Computed values

Crystal; Space group; Theory; Largest spin moment within a sphere [μB]
Na3Y3NpSe8; R-3m; r2SCAN+rVV10; 3.06